Simulation summary

Task: estimate the PBEsol result for MoGe in P-6m2.
Answer: conventional cell volume 31.05 Å³ and number of atoms in the cell 2

Q: What does PBEsol give for LaVS4 in I41/a?
A: The conventional cell volume is 547.5 Å³ and the number of formula units Z is 4.

Task: estimate the SevenNet-0+D3(BJ) (machine-learned potential) result for Kr in Fm-3m.
Answer: conventional cell volume 207.7 Å³, number of atoms in the cell 4 and volume per atom 51.91 Å³

Task: estimate the r2SCAN result for Mn2Fe5As4 in P4mm.
Answer: conventional cell volume 167.9 Å³, number of formula units Z 1 and volume per atom 15.26 Å³

Q: What does PET-OMat-S (machine-learned potential) give for Nb4C3N2 in C2/m?
A: The conventional cell volume (18 atoms) is 227.0 Å³.

Q: What does HSE06+D3 give for Ca2Sb2Te2S3 in P-3m1?
A: The conventional cell volume (9 atoms) is 228.7 Å³.

Q: What does r2SCAN give for AcInGe in Cmcm?
A: The conventional cell volume (12 atoms) is 363.4 Å³.

Q: What does HSE06 give for double perovskite Ba2CdTeO6?
A: The conventional cell volume (Z = 4) is 584.6 Å³ and the volume per atom is 14.62 Å³.

Task: estimate the r2SCAN result for Pr2FeAl4Si2 in I4/mmm.
Answer: conventional cell volume 351.5 Å³ and number of formula units Z 2

Q: What does HSE06 give for SbTaO4 in Cmc21?
A: The conventional cell volume (24 atoms) is 332.7 Å³.

Q: What does SevenNet-0 (machine-learned potential) give for Ba2ZrTiO6 in Fm-3m?
A: The conventional cell volume is 567.6 Å³, the number of formula units Z is 4 and the volume per atom is 14.19 Å³.

Task: estimate the PET-OMAD-S (machine-learned potential) result for TaWSi2C4 in P3m1.
Answer: conventional cell volume 94.53 Å³ and number of atoms in the cell 8